DFT results

tetragonal LaPd₆Te₂ [I4mm]
functional: r²SCAN
mean Bader charge (La): 1.47 e
mean Bader charge (Pd): -0.30 e
mean Bader charge (Te): 0.18 e

orthorhombic Th₃IrH₄O₄ [Amm2]
functional: r²SCAN
bulk modulus: 154 GPa

alpha-quartz SiO2 [P3221], C on Si's site next to N on O's site
functional: PBE0
transition level above valence band (0/-1): 4.36 eV

cubic TaW₂Rh [Fm3̄m]
functional: PET-OMat-S (machine-learned potential)
longitudinal speed of sound in a polycrystal: 4.382 km/s
transverse speed of sound in a polycrystal: 2.021 km/s
elastic Debye temperature: 268.1 K